Calculated properties

According to SevenNet-l3i5 (machine-learned potential), Ag<sub>2</sub>NaInBr<sub>4</sub> (P2/m) (remark: doubtful: it relaxed to a cell whose proportions differ from the given one's by over 8%) has a unit cell volume of 235.6 Å³, a number of atoms in the cell of 8 and a volume per atom of 29.45 Å³. According to r2SCAN, Ti<sub>2</sub>Pt<sub>2</sub>SnSi (Pm) has a unit-cell volume of 438.7 Å³ and a number of formula units Z of 4.